Calculated properties

At the r2SCAN meta-GGA level, SrGa₂TiO₆ (No. 15) shows an electric field gradient Vzz at Sr of 8.22 ×10²¹ V/m², a Sr-site field-gradient asymmetry parameter of 0.56, a magnitude of the Sr quadrupole coupling constant of 60.6 MHz, a maximum strontium nuclear quadrupole resonance (NQR) frequency of 9.84 MHz, an electric field gradient Vzz at Ga of -1.13 ×10²¹ V/m² and a Ga-site field-gradient asymmetry parameter of 0.52.